BaNiIrSi2 [I-4m2] / r²SCAN / formation energy relative to the convex hull 89 meV per atom / cohesive energy E_c 5.32 eV/atom / N(E_F) 0.48 per eV per atom / unrenormalised electronic heat capacity coefficient 5.70 mJ/(mol K²) / ρ 7.32 g/cm³ / DFT+SOC formation energy -0.679 eV/atom